First-principles data

Formula, Space group, Method, Highest piezoelectric coupling k² for thickness-longitudinal vibration [%], "d_33,max [pC/N]", "e_33,max [C/m2]", "max. clamped-film piezoelectric constant e31,f [C/m2]", Maximum longitudinal piezoelectric voltage coefficient [mV m/N], "Maximum piezoelectric energy-harvesting FOM (e31,f)²/(ε_0ε_r) [GPa]"
Be2Ga2O5, "Ima2, #46", r2SCAN meta-GGA, 6.7, 16.7, 1.61, 2.22, 101.8, 38.2